At the PBE level, MgCu2-type Al2Lu shows a unit cell volume of 465.6 Å³ and a number of formula units Z of 8.
At the PBEsol level, SrCaTe2 (strontium calcium telluride) (R-3m) shows a unit cell volume (hexagonal axes, 12 atoms) of 403.9 Å³.
At the PBE level, cubic PbCsCl3 shows a unit cell volume of 188.2 Å³ and a number of atoms in the cell of 5.
At the PBEsol level, Sc6CuP2 (scandium copper phosphide) (P-62m) shows a unit cell volume (Z = 1) of 166.0 Å³.
According to PBEsol, intermetallic CsTi4W6In4 (P4/mmm) has a unit cell volume of 326.6 Å³, a number of formula units Z of 1 and a volume per atom of 21.77 Å³.
According to Tersoff (force field), Si7C (Pm) has a unit cell volume (Z = 1) of 135.6 Å³ and a volume per atom of 16.95 Å³.
At the rigid-ion Morse (force field) level, Mg3ZnO4 (magnesium zinc oxide) (C2/m) shows a unit cell volume of 150.5 Å³, a number of formula units Z of 2 and a volume per atom of 9.406 Å³.
At the r2SCAN level, Pt7Sb (Fm-3m) shows a unit cell volume of 509.1 Å³, a number of formula units Z of 4 and a volume per atom of 15.91 Å³.